Sr3RhSn3 (space group C2/m)
functional: DFT (r2SCAN)
first-neighbor distance r(Rh–Sn): 2.68 Å
first-neighbor distance r(Sn–Sn): 2.94 Å
first-neighbor distance r(Sr–Sn): 3.32 Å
first-neighbor distance r(Sr–Rh): 3.34 Å